Computed values

formula, symmetry, case, method, remark, result
Nb2Ta2HfC5, "Cm, No. 8", "point defect B_C (next to 3 Nb and 3 Ta), 1 in every 15 substituted", r2SCAN+SOC, -, density of states within about 0.4 eV of the Fermi level 0.285 states/eV per atom
Hf4AlNbC6, C2, -, DFT (PBE), -, density of states within about 0.4 eV of the Fermi level 0.175 states/eV per atom; energy of mixing from Hf5NbC6 and Al5NbC6 in the C2/m structure 53.72 meV/atom
B2 AgMg, "Pm-3m, No. 221", -, DFT (PBE), -, density of states within about 0.4 eV of the Fermi level 0.293 states/eV per atom
VSe2 (vanadium diselenide), "P-3m1, No. 164", "point defect As_Se, +1.5% (0001) epitaxial strain, dopant fraction 1/16", DFT-LDA, -, density of states within about 0.4 eV of the Fermi level 0.719 states/eV per atom; spin polarisation near the Fermi level 0.46 %; largest spin moment on one atom 0.068 μB
TiAl (titanium aluminide), "P-3m1, No. 164", 2:2 superlattice, DFT (PBE), -, density of states within about 0.4 eV of the Fermi level 0.809 states/eV per atom
Co2LaGe2, "I4/mmm, No. 139", -, DFT (PBE), -, density of states within about 0.4 eV of the Fermi level 0.871 states/eV per atom
Al2Mo3Nb3C4, "P-3m1, No. 164", "point defect Ti_Mo (6-fold site), with 16.7% titanium", DFT (PBEsol), -, density of states within about 0.4 eV of the Fermi level 0.428 states/eV per atom
SnNbHfS6, "P3m1, No. 156", "point defect Ta_Hf, 1 in every 4 substituted", DFT-LDA, -, density of states within about 0.4 eV of the Fermi level 0.310 states/eV per atom
Be, P63/mmc, -, DFT (PBEsol), doubtful, density of states within about 0.4 eV of the Fermi level 0.064 states/eV per atom
Cu4RbS3, "P4/mmm, No. 123", -, r2SCAN meta-GGA, doubtful, density of states within about 0.4 eV of the Fermi level 0.411 states/eV per atom
ordered NbW0.5Mo0.5, "Pmm2, No. 25", -, DFT (PBE), -, density of states within about 0.4 eV of the Fermi level 0.675 states/eV per atom
AlB2-type NbB2, P6/mmm, -, RPBE, -, density of states within about 0.4 eV of the Fermi level 0.325 states/eV per atom
CaIrO3 (calcium iridate), "Cmcm, No. 63", "neutral point defect B_i, 30-atom simulation cell", DFT (PBEsol), -, density of states within about 0.4 eV of the Fermi level 0.409 states/eV per atom; largest spin moment on one atom 0.000 μB
NbW2VS8, "Pmm2, No. 25", -, vdW-DF-C09, doubtful, density of states within about 0.4 eV of the Fermi level 0.443 states/eV per atom; largest spin moment on one atom 0.014 μB
PdCo3Si4, "R3, No. 146", "point defect Ga_Si (next to 6 Co, 1 Pd and 6 Si), with 12.5% gallium", DFT-LDA, -, density of states within about 0.4 eV of the Fermi level 0.305 states/eV per atom
WC-type tantalum arsenide, -, -, SCAN, -, density of states within about 0.4 eV of the Fermi level 0.159 states/eV per atom